First-principles data

r2SCAN+U shifted to the HSE06 gap gives triclinic TlFeP3O9 [#1] an onset of direct absorption at 1 per μm of 5.82 eV, a calculated onset above band gap of 1.80 eV, an onset of direct absorption at 10 per μm of 6.76 eV, a direct absorption at 589 nm of 0.00 per μm and an efficiency of an ideal solar cell 0.5 μm thick by direct absorption of 0.0 %.

r2SCAN+rVV10 with HSE06 band edges predicts that Fm-3m KBr(100) on P4/nmm LaSF(001) has a valence offset (film less substrate) of -0.285 eV and a conduction offset (film less substrate) of 2.88 eV.

DFT (r2SCAN) gives rhombohedral Ir3InB (iridium indium boride) [#166] an elastic constant (C11) of 408 GPa, an elastic constant (C12) of 180 GPa, an elastic constant (C13) of 118 GPa, an elastic constant (C33) of 364 GPa, an elastic constant (C44) of 60.2 GPa and an elastic constant (C14) of -1.8 GPa.

DFT (r2SCAN) predicts that monoclinic Ba4Ag3Te (barium silver telluride) [#6] has a volume of 37.6 Å³ per atom.

hybrid DFT (HSE06) predicts that rhombohedral AlCrO3 (aluminum chromium oxide) [#148] has a sizes of the largest moments within atomic spheres (Cr) of 2.44 μB.

r2SCAN with HSE06 band edges gives a missing Mg atom (VMg) in tetragonal MgGa2SiN4 [#121] (under the most favorable growth conditions for the defect) (remark: further charges may be stable) a formation energy with Fermi level at valence band top (charge +4) of 4.32 eV, a formation energy with Fermi level at valence band top (charge +3) of 4.55 eV, a formation energy with Fermi level at valence band top (charge +1) of 3.77 eV, a formation energy with Fermi level at valence band top (charge 0) of 4.83 eV, a formation energy with Fermi level at valence band top (charge -1) of 6.29 eV and a formation energy with Fermi level at valence band top (charge -2) of 8.36 eV.

r2SCAN+U and HSE06 gives triclinic Mg2MnMoO6 (magnesium manganese molybdenum oxide) [#1] (remark: signs depend on the cell's orientation) a piezoelectric stress coefficient (e31) of 0.03 C/m², a piezoelectric stress coefficient (e32) of 0.05 C/m², a piezoelectric stress coefficient (e33) of 0.70 C/m², a piezoelectric stress coefficient (e34) of -0.26 C/m², a piezoelectric stress coefficient (e35) of 0.02 C/m² and a piezoelectric stress coefficient (e36) of 0.06 C/m².

hybrid DFT (HSE06) predicts that nitronium nitrate (nitric anhydride) has a calculated band gap of 3.17 eV.